| compound | symmetry | system | theory | result |
|---|---|---|---|---|
| orthorhombic CrCo2Os | Cmcm | - | DFT-r2SCAN | energy above hull 112 meV/atom; cohesive energy 5.15 eV/atom; states at Fermi level 0.55 per eV per atom; unenhanced Sommerfeld coefficient 5.20 mJ/(mol K²); density 12.54 g/cm³; formation energy with spin-orbit coupling 0.112 eV/atom |
| orthorhombic SrYPd2Al4 | Amm2 | - | DFT-r2SCAN | energy above hull 45 meV/atom; cohesive energy 4.27 eV/atom; states at Fermi level 0.49 per eV per atom; unenhanced Sommerfeld coefficient 9.28 mJ/(mol K²); density 5.00 g/cm³ |
| γ-Na2UF6 | - | - | r2SCAN+U | isochoric heat capacity (50 K) 44.1 J/(mol K); isochoric heat capacity (100 K) 109.8 J/(mol K); isochoric heat capacity (200 K) 175.5 J/(mol K); isochoric heat capacity (298 K) 198.9 J/(mol K); isochoric heat capacity (600 K) 217.8 J/(mol K); isochoric heat capacity (1000 K) 222.3 J/(mol K) |
| monoclinic LaPd3Au9 | C2/m | - | DFT-r2SCAN | energy above hull 19 meV/atom; cohesive energy 3.95 eV/atom; states at Fermi level 0.30 per eV per atom; unenhanced Sommerfeld coefficient 9.4 mJ/(mol K²); density 15.3 g/cm³; formation energy with spin-orbit coupling -0.331 eV/atom |
| hexagonal RhZn15 | P-6m2 | - | DFT-r2SCAN | energy above hull 18 meV/atom; cohesive energy 1.83 eV/atom; states at Fermi level 0.20 per eV per atom; unenhanced Sommerfeld coefficient 7.5 mJ/(mol K²); density 8.10 g/cm³ |
| cubic WCo2Al | Fm-3m | at the lattice parameters of TaCo2Al | PBEsol+DMFT | electronic heat capacity coefficient γ 33.260 mJ/(mol K²) |
| orthorhombic CaRuIn4 | Cmcm | - | DFT-r2SCAN | energy above hull 123 meV/atom; cohesive energy 3.28 eV/atom; states at Fermi level 0.64 per eV per atom; unenhanced Sommerfeld coefficient 9.06 mJ/(mol K²); density 7.10 g/cm³ |
| IrRu | I41/amd | - | PBEsol+DMFT | electronic heat capacity coefficient γ 4.662 mJ/(mol K²) |